r2SCAN gives Er2ZrNi2 (space group R-3) a unit cell volume (hexagonal axes, 45 atoms) of 909.0 Å³. r²SCAN+D3(BJ) gives C10H4I2N4S4 (space group P21/c) (remark: doubtful: it relaxed to a cell whose proportions differ from the given one's by over 8%) a unit cell volume (48 atoms) of 768.7 Å³. PBEsol predicts that Sc4TaP3N2 (space group Imm2) has a unit cell volume (Z = 2) of 295.6 Å³. LDA gives elemental phosphorus (P) (space group R-3m) a unit cell volume (hexagonal axes, 12 atoms) of 203.6 Å³. vdW-DF-cx gives KCd2Hg2As3 (space group R-3m) a unit cell volume (hexagonal axes) of 613.2 Å³ and a number of formula units Z of 3. PBEsol gives PdAu (space group Cm) a unit cell volume of 252.0 Å³, a number of formula units Z of 8 and a volume per atom of 15.75 Å³. r²SCAN+rVV10 gives SrAg2SbCl8 (space group P2/m) a unit cell volume (Z = 1) of 319.4 Å³. r2SCAN predicts that Ba2ScO3F (space group P4/nmm) has a unit cell volume (14 atoms) of 234.3 Å³ and a volume per atom of 16.74 Å³. PBEsol gives cubic aluminium arsenide a unit cell volume of 183.4 Å³ and a number of formula units Z of 4. rSCAN predicts that LaSnPb2 (space group P4/mmm) has a unit cell volume of 117.6 Å³, a number of atoms in the cell of 4 and a volume per atom of 29.41 Å³. PET-OMat-S (machine-learned potential) predicts that MgAg2Cu (space group I-4m2) has a unit cell volume of 131.4 Å³ and a number of formula units Z of 2. r2SCAN predicts that titanium(IV) oxide (TiO2) (space group I4/mmm) has a unit cell volume of 284.6 Å³ and a number of formula units Z of 8. PBE+D3(BJ) predicts that ε-InSe (space group P-6m2) has a unit cell volume of 232.2 Å³ and a number of atoms in the cell of 8. r2SCAN predicts that SrCa2LaNi (space group P4/mmm) has a unit cell volume (Z = 1) of 182.3 Å³. SCAN+rVV10 gives TiAuZn2 (space group P4/mmm) a unit cell volume of 60.28 Å³ and a number of atoms in the cell of 4. r2SCAN predicts that ScVC2 (space group R-3m) has a unit cell volume (hexagonal axes) of 125.3 Å³ and a number of formula units Z of 3. PBE+D3 gives ZnO (space group P63mc) a unit cell volume (Z = 8) of 196.8 Å³. r²SCAN+D3(BJ) predicts that Sr2ScAuO6 (space group Fm-3m) has a unit cell volume of 512.5 Å³ and a number of formula units Z of 4. PBE gives MnNiSi (space group P-62m) a unit cell volume of 108.8 Å³ and a number of atoms in the cell of 9. r²SCAN+D3(BJ) gives WMoS4 (space group P-3m1) a unit cell volume of 215.2 Å³ and a number of formula units Z of 2. r²SCAN+SOC predicts that AgZnGe (space group F-43m) has a unit cell volume of 225.2 Å³, a number of formula units Z of 4 and a volume per atom of 18.76 Å³. BLYP gives manganous bromide (MnBr2) (space group P-3m1) (remark: it relaxed far from the starting structure) a unit cell volume (Z = 1) of 155.4 Å³. HSE06 gives Tl2BiP2S7 (space group C2/c) a unit cell volume of 2657 Å³ and a number of formula units Z of 8. r²SCAN+rVV10 gives NaSr2Ni3N3 (space group Pmmm) a unit cell volume of 145.0 Å³ and a number of atoms in the cell of 9.